DFT results

crystal & symmetry & functional & result \\
\hline
Ti3C & Cmcm & HSE06 & unit cell volume 210.9 Å³; number of atoms in the cell 16 \\
rhombohedral InSnSb & R3m, No. 160 & PET-MAD-S 1.6 (machine-learned potential) & cell volume V (hexagonal axes, 18 atoms) 546.1 Å³ \\
orthorhombic Sb$_3$InO$_4$Se$_2$ & Amm2, No. 38 & PBE & unit cell volume 362.2 Å³; number of formula units Z 2; volume per atom 18.11 Å³ \\
HfTa5W6 & Immm & r2SCAN & cell volume 408.2 Å³; number of atoms in the cell 24 \\
NiAs-type MoN & P6$_3$/mmc, No. 194 & LDA & unit cell volume (4 atoms) 38.82 Å³ \\
ZrMo2S8 & C2/m & r2SCAN+D3(BJ) & conventional cell volume (Z = 2) 499.4 Å³ \\
orthorhombic CuBrCl & Cmc2$_1$, No. 36 & r2SCAN+D4 & volume of the unit cell 284.2 Å³; number of formula units Z 4 \\
cubic Mg$_3$CdSe$_4$ & P-43m, No. 215 & PBEsol & cell volume V (8 atoms) 213.0 Å³ \\
monoclinic NbSe$_3$ & P2$_1$/m, No. 11 & r2SCAN & unit cell volume (24 atoms) 542.9 Å³ \\
rhombohedral Ga$_2$Al$_3$BN$_6$ & R3, No. 146 & PBEsol & volume of the unit cell (hexagonal axes, 36 atoms) 355.5 Å³ \\
spinel Na$_2$WO$_4$ & - & r2SCAN & unit cell volume (56 atoms) 751.0 Å³; volume per atom 13.41 Å³ \\
rhombohedral Pr$_2$Cr$_5$Co$_6$Ni$_6$ & R-3m, No. 166 & PBE & conventional cell volume (hexagonal axes) 745.0 Å³; number of atoms in the cell 57 \\
MnCo2H3 & Pnma & r2SCAN & unit cell volume 160.8 Å³; number of atoms in the cell 24 \\
In2GaAlAs4 & Cm & HSE06 & volume of the unit cell 408.7 Å³; number of formula units Z 2 \\
monoclinic HfWN & Cm, No. 8 & LDA & unit-cell volume (18 atoms) 234.4 Å³ \\
TaNbSe2S4 & P21/m & r2SCAN+rVV10 & unit cell volume 318.1 Å³; number of formula units Z 2; volume per atom 19.88 Å³ \\